r²SCAN+rVV10 run on Y6InSi2Te3 (space group C2/m) finished: Y 4d projected DOS at the Fermi level (states/eV per Y atom) = 0.37, In 5s projected DOS at the Fermi level (states/eV per In atom) = 0.004, In 5p projected DOS at the Fermi level (states/eV per In atom) = 0.90, Si 3p projected DOS at the Fermi level (states/eV per Si atom) = 0.23, Te 5s projected DOS at the Fermi level (states/eV per Te atom) = 0.004, Te 5p projected DOS at the Fermi level (states/eV per Te atom) = 0.079
DFT (r2SCAN) run on NdS2 (space group P21/c) finished: c-axis hole effective mass = 0.24 m0, m_h* (∥ b) = 0.43 m0, m_h* (∥ a) = 7.7 m0
DFT (r2SCAN) run on Pt4Sr2Sb3As (space group P-4m2, #115) finished: imaginary part of the interband dielectric function at 3 eV = 7.8, imaginary part of the interband dielectric function at 5 eV = 7.8
hybrid DFT (HSE06) run on VAuCs2S4 (space group Fddd, #70) finished: theoretical smallest direct gap = 2.09 eV, theoretical energy gap including spin-orbit interaction = 1.94 eV, theoretical minimum vertical band gap in the presence of SOC = 2.07 eV
DFT (PBEsol) run on HgPt2Fe (space group P4/mmm, #123) finished: volume per atom = 15 Å^3/atom
DFT (r2SCAN) run on InPdMgY (space group F-43m, #216) finished: imaginary part of the interband dielectric function at 0.5 eV = 36, imaginary part of the interband dielectric function at 0.75 eV = 43, imaginary part of the interband dielectric function at 1 eV = 29, imaginary part of the interband dielectric function at 1.25 eV = 21, imaginary part of the interband dielectric function at 1.5 eV = 12, imaginary part of the interband dielectric function at 2 eV = 5.7
DFT (r2SCAN) run on AlPdNbTi (space group P4mm, #99) finished: unsigned quadrupole coupling constant (QCC) of Nb = 12.5 MHz, position of the highest-frequency peak in the niobium NQR spectrum = 2.07 MHz, electric field gradient (EFG) V_zz at palladium nuclei = 2.99 ×10²¹ V/m², asymmetry parameter η of the Pd EFG tensor = 0.50, unsigned quadrupole coupling constant (QCC) of Pd = 47.8 MHz, position of the highest-frequency peak in the palladium NQR spectrum = 13.7 MHz
PBEsol+DMFT run on Cr2HfSiC4 (space group P3m1, #156) finished: largest lasting magnetic moment of any d shell in the paramagnetic regime = 0.295 μ_B, largest unscreened (instantaneous) d-shell local moment = 1.907 μ_B, mass enhancement m*/m = 1.256
r²SCAN+U run on FeCuYSrO5 (space group P4mm, #99) finished: largest site-resolved magnetic moment = 3.72 μ_B, spontaneous magnetization = 0.00 T, ferromagnetic stabilization energy relative to the lowest competing magnetic order = -127 meV per magnetic atom
r²SCAN with HSE06's shift run on SbTeSeS glass (atomic ratio Sb:Te:Se:S = 53:6:30:11) (remark: a learned potential made the glass) finished: refractive index at 1550 nm = 4.292
r²SCAN+U run on CoFr3F6 (space group P-1, #2) finished: electron DOS effective mass = 23 m0, N_C (300 K) = 2.7e+21 cm⁻³, CB1–CB2 separation within the CBM spin channel = 0.17 eV, m_h = 21 m0, hole density-of-states effective mass = 12 m0, hole effective density of states (Nv) at room temperature = 1e+21 cm⁻³
revPBE run on orthoferrite YbFeO3 (space group Pnma) finished: heat of formation = -2.0 eV per atom